Li1 Os1 Sn1 V1 in No. 216; M08-SO; computed band gap 3.3 eV
Ag3 Cu1 Sr4 Zn2 in No. 8, biaxially strained by +2% in the (001) plane, cell otherwise fixed; GGA-PBEsol; computed band gap 0.0 eV
Ca1 Se3 Sn2 in No. 71; LDA; computed band gap 0.4 eV
Cu3 Ge4 O12 Sr1 in No. 204; HSE06; computed band gap 3.8 eV
As3 B2 In1 in No. 119; GGA-PBEsol; computed band gap 0.0 eV
Ge1 Pd2 S6 in No. 12; r2SCAN+D3(BJ); computed band gap 0.6 eV
Al1 Ga2 P3 in No. 8, at p = 1 GPa; WC; computed band gap 1.4 eV
Ba3 Rh1 Se5 in No. 193; r²SCAN; computed band gap 0.0 eV
Se4 Sr5 Te1 in No. 71, constrained to the Ba₅Se₄Te lattice; DD-r2SCANH; computed band gap 3.7 eV
B2 Ba1 Rh2 in No. 70; r²SCAN; computed band gap 0.0 eV
Ce1 N2 Pa1 Se1 in No. 107; HSE06; computed band gap 1.4 eV
W1 Zr3 in No. 71; HSE06; computed band gap 0.0 eV